Computed values

With DFT (r2SCAN), we obtain for hexagonal Ba₂AuZnSn₂ (space group P-6m2) a volume of the unit cell of 192.4 Å³ and a number of formula units Z of 1.

Calculations on monoclinic Cu₈Ge₃ (space group C2/m) with DFT (r2SCAN) yield a cell volume V (Z = 2) of 276.5 Å³.

Calculations on orthorhombic caesium lead bromide with DFT-PBEsol yield a cell volume (20 atoms) of 732.1 Å³.

Calculations on rhombohedral LiCd₇PdRh₁₅O₃₂ (space group R3m) with DFT (r2SCAN) yield a volume of the unit cell (hexagonal axes, 168 atoms) of 2026 Å³ and a volume per atom of 12.06 Å³.

With DFT-PBEsol, we obtain for O3-NaCoO2 (space group R-3m) a volume of the unit cell (hexagonal axes, Z = 3) of 111.3 Å³.

With DFT (r2SCAN), we obtain for EuZr4S5 (space group R-3m) a unit cell volume (hexagonal axes, Z = 3) of 576.0 Å³.

With PET-OMat-S (machine-learned potential), we obtain for orthorhombic PdPtTe₂ (space group Pmmm) a conventional cell volume of 109.7 Å³ and a number of formula units Z of 1.

Calculations on rhombohedral TaCuAl₁₀ (space group R-3) with PET-OMat-S (machine-learned potential) yield a unit-cell volume (hexagonal axes) of 580.2 Å³ and a number of formula units Z of 3.

With r²SCAN+D3(BJ), we obtain for AlB5N4P2 (space group Amm2) a cell volume (24 atoms) of 284.9 Å³.

Calculations on tetragonal Mg₃Zn₂O₅ (space group I4/mmm) with DFT (r2SCAN) yield a volume of the unit cell (20 atoms) of 242.0 Å³ and a volume per atom of 12.10 Å³.

With SCAN, we obtain for VFeBi (space group F-43m) a unit cell volume of 200.7 Å³, a number of atoms in the cell of 12 and a volume per atom of 16.72 Å³.

Calculations on rutile NiF2 (space group P42/mnm) with DFT-PBEsol yield a cell volume of 65.15 Å³ and a number of atoms in the cell of 6.

Calculations on LuYBr3 (space group C2/m) with r²SCAN+rVV10 yield a conventional cell volume (Z = 4) of 580.2 Å³.

With DFT (LDA), we obtain for tetragonal TaRh₂Ru (space group P4/mmm) a volume of the conventional unit cell of 55.90 Å³ and a number of atoms in the cell of 4.

With r²SCAN+D3(BJ), we obtain for rhombohedral Nb₂CSe₂ (space group R-3m) a unit cell volume (hexagonal axes) of 259.7 Å³ and a number of atoms in the cell of 15.

With PBE+U, we obtain for La4AgVO8 (space group Cmmm) a unit cell volume of 425.6 Å³, a number of formula units Z of 2 and a volume per atom of 15.20 Å³.

Calculations on tetragonal ZnIn₂SnAs₄ (space group I-42m) with DFT (r2SCAN) yield a unit cell volume of 430.0 Å³ and a number of formula units Z of 2.

Calculations on rhombohedral VTcO₃ (space group R32) with r²SCAN+U yield a cell volume V (hexagonal axes, 30 atoms) of 312.6 Å³ and a volume per atom of 10.42 Å³.

Calculations on willemite-II trisilicon tetranitride with PBE+D3(BJ) yield a unit cell volume (Z = 4) of 270.4 Å³.

Calculations on Pt2Mo-type VNi₂ (space group Immm) with AM05 yield a unit-cell volume of 65.31 Å³ and a number of atoms in the cell of 6.

Calculations on monoclinic Mg₂Cd₅FeSn₄O₁₆ (space group C2) with r²SCAN+U yield a cell volume V (Z = 2) of 733.6 Å³.

With WC, we obtain for cubic YAuAgMg (space group F-43m) a unit-cell volume of 322.7 Å³, a number of formula units Z of 4 and a volume per atom of 20.17 Å³.

Calculations on CdBe3STe3 (space group R3m) with MS0 yield a volume of the conventional unit cell (hexagonal axes, 24 atoms) of 552.0 Å³.

Calculations on monoclinic Mg₂ZrO₄ (space group C2/m) with r²SCAN+rVV10 yield a volume of the unit cell of 179.4 Å³, a number of atoms in the cell of 14 and a volume per atom of 12.82 Å³.

Calculations on monoclinic TlCoVS₃ (space group P2₁/m) with DFT (r2SCAN) yield a unit cell volume of 247.0 Å³ and a number of formula units Z of 2.

With MS0, we obtain for tetragonal Al₃InTe₄ (space group I-42m) a unit cell volume of 449.5 Å³ and a number of formula units Z of 2.

Calculations on MoRh2Al (space group P4/mmm) with r²SCAN+rVV10+SOC yield a cell volume V of 54.99 Å³, a number of formula units Z of 1 and a volume per atom of 13.75 Å³.

Calculations on rhombohedral Cs₄CdAsP (space group R3m) with DFT (r2SCAN) yield a volume of the unit cell (hexagonal axes) of 989.2 Å³ and a number of formula units Z of 3.

Calculations on orthorhombic TaTiMo₂P₄ (space group Pmm2) with PET-OMAD-S (machine-learned potential) yield a unit cell volume (8 atoms) of 116.6 Å³.

Calculations on monoclinic Nb₃VO₈ (space group Cm) with DFT (r2SCAN) yield a unit-cell volume (24 atoms) of 320.9 Å³.

Calculations on tetragonal La₂MgO₂ (space group I4/mmm) with mBEEF yield a unit cell volume of 240.8 Å³ and a number of formula units Z of 2.

Calculations on tetragonal TaPtNi₂ (space group P4/mmm) with DFT (r2SCAN) yield a unit cell volume (4 atoms) of 53.29 Å³.